Computed values

Compound  Symmetry  Theory  Remark  Result
Ti₂SnTaO₈  Cmmm  r²SCAN+U  -  elastic constant (C44) 116 GPa; elastic constant (C55) 110 GPa; elastic constant (C66) 50.1 GPa
C₇H₆FNO  P2₁/c  r²SCAN+rVV10  -  elastic constant (C11) 12.5 GPa; elastic constant (C12) 11.7 GPa; elastic constant (C13) 7.4 GPa; elastic constant (C22) 25.7 GPa; elastic constant (C23) 8.8 GPa; elastic constant (C33) 30.9 GPa
La₄Ru₃  C2/m  r2SCAN  -  elastic constant (C46) -0.4 GPa
Sc₄RuCu₂Ga  R3̄m  r2SCAN  -  elastic constant (C11) 175 GPa; elastic constant (C12) 79.8 GPa; elastic constant (C13) 61.0 GPa; elastic constant (C33) 190 GPa; elastic constant (C44) 48.5 GPa; elastic constant (C14) -10.0 GPa
CoNi₃  Pmm2  r2SCAN  -  elastic constant (C11) 392 GPa; elastic constant (C12) 126 GPa; elastic constant (C13) 154 GPa; elastic constant (C22) 400 GPa; elastic constant (C23) 143 GPa; elastic constant (C33) 369 GPa
SiSeS  Ima2  r²SCAN+rVV10  -  elastic constant (C11) 115 GPa; elastic constant (C12) 4.9 GPa; elastic constant (C13) -1.4 GPa; elastic constant (C22) 12.8 GPa; elastic constant (C23) 10.8 GPa; elastic constant (C33) 13.9 GPa
Sr₂Ti₂Sb₂OF₂  I4/mmm  r2SCAN  -  elastic constant (C11) 150 GPa; elastic constant (C12) 58.2 GPa; elastic constant (C13) 44.5 GPa; elastic constant (C33) 84.3 GPa; elastic constant (C44) 47.2 GPa; elastic constant (C66) 53.4 GPa
CoMnSeO6  C2/c  r²SCAN+U  -  elastic constant (C44) 44.2 GPa; elastic constant (C55) 77.3 GPa; elastic constant (C66) 118 GPa; elastic constant (C15) 27.7 GPa; elastic constant (C25) -0.7 GPa; elastic constant (C35) 35.9 GPa
La₄PtAg₃  Pmm2  r2SCAN  elastically unstable  elastic constant (C11) 68.5 GPa; elastic constant (C12) 42.6 GPa; elastic constant (C13) 50.4 GPa; elastic constant (C22) 79.0 GPa; elastic constant (C23) 53.6 GPa; elastic constant (C33) 81.1 GPa
Sr₃Pt₄In₂  C2/m  r2SCAN  -  elastic constant (C44) 34.4 GPa; elastic constant (C55) 22.1 GPa; elastic constant (C66) 24.5 GPa; elastic constant (C15) 0.3 GPa; elastic constant (C25) 8.5 GPa; elastic constant (C35) 6.6 GPa
CuGeO₃  P2₁/c  r2SCAN  -  elastic constant (C46) -4.5 GPa
half-Heusler TiPdSn  F4̄3m  r2SCAN  -  elastic constant (C11) 186 GPa; elastic constant (C12) 104 GPa; elastic constant (C44) 63.3 GPa